DFT results

CuAu-I-type MnIr, +3.6% shear strain between [110] and [001]
functional: rSCAN
N(E) within ~0.4 eV of EF: 1.110 states/eV per atom
largest atomic spin magnetic moment: 3.410 μ_B

NiCo (R-3m, rhombohedral), Cu-on-Co substitution, 25% Cu
functional: DFT (LDA)
N(E) within ~0.4 eV of EF: 1.284 states/eV per atom
spin polarization near EF: -53.66 %
total magnetic moment per cell: 6.93 μ_B
largest atomic spin magnetic moment: 1.570 μ_B

MoTaO5 (P4/nmm, tetragonal)
functional: AM05
N(E) within ~0.4 eV of EF: 0.352 states/eV per atom

MnRhAsO (Pmmn), spins up-down-up-down
functional: WC
N(E) within ~0.4 eV of EF: 0.320 states/eV per atom
largest atomic spin magnetic moment: 3.739 μ_B
energy relative to the ferromagnetically initialized state: -125.7 meV per Mn atom